DFT results

Q: What does r²SCAN+rVV10 give for the rubidium promethium actinium selenide Rb3Pm2AcSe6 in No. 12?
A: The electron mass (along b) is 0.49 m_e, the electron mass (at 8° from the normal to the bc plane) is 0.52 m_e and the electron mass (at 8° from c) is 0.70 m_e.